crystal & symmetry & functional & remark & result \\
\hline
Ge2 O1 Te1 Zr2 & #99 & r2SCAN & - & cell volume (6 atoms) 112.0 Å³; volume per atom 18.67 Å³ \\
Au2 Hg1 Se4 Si1 & #31 & PET-OMAD-S (machine-learned potential) & - & conventional cell volume 392.2 Å³; number of atoms in the cell 16; volume per atom 24.51 Å³ \\
PtGa & P213 & r2SCAN & - & volume of the conventional unit cell 119.0 Å³; number of atoms in the cell 8; volume per atom 14.88 Å³ \\
Cd$_{3}$Sn$_{2}$CuO$_{6}$ (cadmium tin copper oxide) & #99 & rVV10 & - & volume of the conventional unit cell (12 atoms) 191.9 Å³ \\
TiCoGeSi & Pmn21 & PBEsol & - & unit-cell volume 106.1 Å³; number of atoms in the cell 8 \\
La2O2(SO4) & C2/c & rev-vdW-DF2 & - & cell volume V (36 atoms) 493.2 Å³; volume per atom 13.70 Å³ \\
K$_{5}$CdP$_{2}$ (potassium cadmium phosphide) & #164 & r2SCAN & - & unit-cell volume 325.8 Å³; number of formula units Z 1 \\
MoPt intermetallic & #51 & vdW-DF-cx & - & unit-cell volume (Z = 2) 59.84 Å³; volume per atom 14.96 Å³ \\
As1 B2 Ga2 N3 & #156 & LDA & - & unit cell volume 96.51 Å³; number of atoms in the cell 8 \\
NaAu7O4 & C2/m & PBEsol & - & conventional cell volume 418.8 Å³; number of formula units Z 2 \\
K$_{2}$BaSb$_{2}$ (potassium barium antimonide) & #166 & HSE06+D3 & - & unit cell volume (hexagonal axes, Z = 3) 526.8 Å³; volume per atom 35.12 Å³ \\
BeZnCd$_{4}$Te$_{6}$ (beryllium zinc cadmium telluride) & #8 & PBEsol & - & volume of the unit cell (24 atoms) 731.1 Å³ \\
MnHg$_{2}$Ge$_{2}$ (manganese mercury germanide) & #69 & MACE-MPA-0 (machine-learned potential) & not the ground state & unit cell volume (20 atoms) 414.3 Å³; volume per atom 20.72 Å³ \\
Ni$_{3}$Pd intermetallic & #139 & HSE06 & - & volume of the unit cell (Z = 2) 98.99 Å³ \\
Sr2AlRuO6 & Fm-3m & r2SCAN & - & cell volume 455.6 Å³; number of atoms in the cell 40 \\
Sr3Fe2O5I2 & I4/mmm & r2SCAN & - & unit-cell volume 456.7 Å³; number of atoms in the cell 24; volume per atom 19.03 Å³ \\
B5 Ga1 In1 Sb7 & #160 & r2SCAN & - & unit-cell volume (hexagonal axes, Z = 3) 926.1 Å³ \\
RbSrH2F & P4/mmm & r2SCAN+D3(BJ) & - & cell volume (5 atoms) 106.2 Å³ \\
CoCu2In & P4mm & PET-OMat-S (machine-learned potential) & - & cell volume V 55.08 Å³; number of formula units Z 1; volume per atom 13.77 Å³ \\
Tl$_{2}$HgBe$_{2}$F$_{8}$ (thallium mercury beryllium fluoride) & #166 & r2SCAN+rVV10 & - & unit cell volume (hexagonal axes, 39 atoms) 538.2 Å³ \\
ordered Sn$_{0.125}$Si$_{0.375}$Ge$_{0.5}$ & #6 & HSE06 & - & volume of the unit cell 185.0 Å³; number of atoms in the cell 8 \\
ScZr4Ti & C2/c & r2SCAN & - & conventional cell volume 541.4 Å³; number of formula units Z 4 \\
NbGa$_{2}$ intermetallic & #191 & r2SCAN & - & unit cell volume (Z = 1) 48.14 Å³ \\
2H-SiC & #186 & PBE+D3(BJ) & - & unit cell volume (Z = 2) 40.95 Å³ \\
scheelite-type NaReO$_{4}$ & - & r2SCAN & - & cell volume V 329.5 Å³; number of formula units Z 4 \\
LaBS3 & P21/m & r2SCAN & - & volume of the unit cell 219.9 Å³; number of formula units Z 2 \\
RbNaMg2Bi2 & P4mm & PET-OMat-S (machine-learned potential) & - & cell volume 213.1 Å³; number of formula units Z 1 \\
VMoN$_{2}$ (vanadium molybdenum nitride) & #194 & r2SCAN & - & volume of the conventional unit cell 74.65 Å³; number of atoms in the cell 8 \\
In2AlPBi2 & I-4m2 & r2SCAN & - & cell volume V 380.9 Å³; number of atoms in the cell 12 \\
Ca1 H2 N2 Sr3 & #166 & PBEsol & - & unit cell volume (hexagonal axes) 875.7 Å³; number of formula units Z 6; volume per atom 18.24 Å³ \\
Hg1 Mg3 Se1 Te3 & #156 & PBEsol & - & unit cell volume 254.1 Å³; number of atoms in the cell 8 \\
Heusler Ir$_{2}$MnGa & - & r2SCAN & - & cell volume V 221.8 Å³; number of atoms in the cell 16; volume per atom 13.86 Å³ \\